Calculated properties

When Ta6PtGa (space group Pm-3, No. 200) is calculated with DFT (r2SCAN), the states at the Fermi level per eV per atom of its element (Ta 5d) is 1.28, the states at the Fermi level per eV per atom of its element (Pt 5d) is 0.49, the states at the Fermi level per eV per atom of its element (Ga 4s) is 0.049 and the states at the Fermi level per eV per atom of its element (Ga 4p) is 0.23.
We ran optB86b-vdW on greenockite (CdS) and found that its formation energy is -0.65 eV per atom. Experimentally, it has a formation enthalpy of -34.5 kcal/mol (α, wurtzite, 298 K).
We ran r2SCAN with HSE06 band edges on interstitial oxygen in Ca3Al2O6 (space group I4/mmm, No. 139) (remark: further charges may be stable) and found that its zero phonon line (electron capture at charge -1) is 3.31 eV, its relaxation energy (electron capture at charge -1) is 1.19 eV, its mean phonon energy (electron capture at charge -1) is 71 meV, its lower bound on the Huang Rhys factor (electron capture at charge -1) is 16.7, its classical barrier to nonradiative capture (electron capture at charge -1) is 0.94 eV and its emission peak if radiative (electron capture at charge -1) is 2.12 eV.
When Sb4Se4TeS (space group P2/m) (-1.5% biaxial strain in the (001) plane) is calculated with r2SCAN+D3(BJ), the lowest optical phonon at the zone centre (negative if imaginary) is -25.24 cm⁻¹.
When Ta5Au7 (space group C2/m) is calculated with MACE-MPA-0 (machine-learned potential), the formation energy is 0.00 eV per atom.
When La6Ge3I5 (space group C2/m, No. 12) is calculated with r2SCAN+rVV10, the permittivity at 633 nm (ε1) is 6.7 and the permittivity at 633 nm (ε2) is 5.0.
We ran DFT (r2SCAN) on Cu3Sb (space group P6_3/mmc, No. 194) and found that its width of hyperbolic range is 0.00 eV and its mean interband ε2 from 800 to 2500 nm is 51.
When BiMgO3 (space group R3, No. 146) (wavelength: 430, thickness: 400, diameter: 20, bias: 0.8, gap: HSE06, bands: semilocal) is calculated with AMSET (on r2SCAN's bands), the mobility of electrons in the photodiode is 6.9 cm²/(V s) and the mobility of holes in the photodiode is 6.6 cm²/(V s).
When TiNiAg (space group I4mm, No. 107) is calculated with hybrid DFT (HSE06), the lowest optical phonon at the zone centre (negative if imaginary) is 156.8 cm⁻¹.
When ScAg2Sn (space group Pmmn, No. 59) is calculated with DFT (r2SCAN), the elastic constant (C11) is 154 GPa, the elastic constant (C12) is 59.3 GPa, the elastic constant (C13) is 69.8 GPa, the elastic constant (C22) is 157 GPa, the elastic constant (C23) is 61.8 GPa and the elastic constant (C33) is 76.4 GPa.
When Rb2PbBr4 (space group Pbam) is calculated with r2SCAN+rVV10, the electron effective mass is 0.79 electron masses.
When Ag2N2C2SO (space group Pm, No. 6) is calculated with SevenNet-l3i5+D3(BJ) (machine-learned potential), the volume is 16.9 Å³ per atom.
We ran DFT (r2SCAN) on Pd4Cu2Au5 (space group C2/m, No. 12) and found that its states at the Fermi level is 0.41 per eV per atom.
When holes in Sn2P2S6 (space group R-3) is calculated with HSE06+SOC, the Seebeck coefficient at 900 K (doping 1e+18 per cm³) is 738 μV/K, the Seebeck coefficient at 900 K (doping 1e+19 per cm³) is 540 μV/K, the Seebeck coefficient at 900 K (doping 1e+20 per cm³) is 342 μV/K and the Seebeck coefficient at 900 K (doping 1e+21 per cm³) is 152 μV/K.
When a-ZnO-MgO-HfO2-SnO2 (22 mol% MgO, 16 mol% HfO2 and 8 mol% SnO2, balance ZnO) is calculated with r2SCAN with HSE06's shift (remark: a learned potential made the glass), the refractive index at 633 nm is 1.962.
When the (001) surface plane of ErAsTe (space group Pnma, No. 62) (top layer Er, then Te, from the bulk band edges) is calculated with DFT (r2SCAN) (remark: 4f levels left out), the surface electron affinity is 4.17 eV.